Computed values

Crystal & Space group & Case & Functional & Remark & Result \\
\hline
Sc3PdPt2In3 & P-62m, no. 189 & - & r2SCAN & - & mean Bader charge on scandium atoms 1.63 e; mean Bader charge on palladium atoms -1.16 e; mean Bader charge on platinum atoms -1.86 e; mean Bader charge on indium atoms 0.00 e \\
TiAl3(001) [I4/mmm]/B4C(010) [Cm] stack & - & - & r2SCAN+rVV10 & - & shortest nearest-neighbour distance across the interface 1.98 Å \\
Na2AuSb & Cmcm, no. 63 & missing gold atom (VAu) & r2SCAN+rVV10 with HSE06 band edges & - & number of unpaired electrons (q = 0) 1; number of unpaired electrons (q = -1) 0.00 \\
Fe3Sb2O4Br4 & Cmce, no. 64 & - & HSE06 & - & calculated band gap energy Eg of the free-standing monolayer 2.79 eV \\
Cu3Sn2S2 & R-3m, no. 166 & - & PET-OMat-S (machine-learned potential) & - & minimum optical phonon frequency ω_min at the Γ point (imaginary modes negative) -47.93 1/cm \\
amorphous La0.66Si0.19Zr0.15O1.67 & - & - & r2SCAN+rVV10 & a learned potential made the glass & constant-volume specific heat (harmonic approximation, 100 K) 0.182 J g⁻¹ K⁻¹; constant-volume specific heat (harmonic approximation, 150 K) 0.258 J g⁻¹ K⁻¹; constant-volume specific heat (harmonic approximation, 200 K) 0.313 J g⁻¹ K⁻¹; constant-volume specific heat (harmonic approximation, 250 K) 0.351 J g⁻¹ K⁻¹; constant-volume specific heat (harmonic approximation, 300 K) 0.379 J g⁻¹ K⁻¹; constant-volume specific heat (harmonic approximation, 400 K) 0.415 J g⁻¹ K⁻¹ \\
Pm-3m RbAu(110) on Pm-3m CsCl(110) & - & - & r2SCAN+rVV10 & - & work of separation W_sep 0.566 J m-2; shortest nearest-neighbour distance across the interface 3.40 Å; interface dipole 0.618 eV \\
HfNiGe & F-43m, no. 216 & at 600 K & r2SCAN & - & third-order force as a percentage of the second-order force for classical thermal displacements 17; percentage share of four-phonon interactions in the scattering of heat-conducting phonons 6; coherences' conductivity κC as a percentage of total lattice thermal conductivity 1 \\